DFT results

Formula  Space group  System  Functional  ρ$_{ph}$(300 K) [μΩ·cm]  Phonon-limited resistivity at 300 K along the most conductive direction (r2SCAN, with any spin-orbit correction) [μΩ·cm]  Ratio of worst-direction to best-direction resistivity in r2SCAN, after any SOC correction  Conduction-electron mean free path at 300 K calculated with r2SCAN plus any correction for spin-orbit interaction [nm]  Drude relaxation time at 300 K (r2SCAN, with any spin-orbit correction) [fs]  Electrical resistivity of a square nanowire 8 nm wide at 300 K (r2SCAN, with any SOC correction) [μΩ·cm]
As$_{2}$Lu$_{3}$Se  Immm, #71  spin-orbit: if heavy  the Boltzmann equation for a metal (on r2SCAN's electron-phonon coupling, with PBEsol's spin-orbit correction)  15.87  15.34  1.06  13.4  15.0  29.6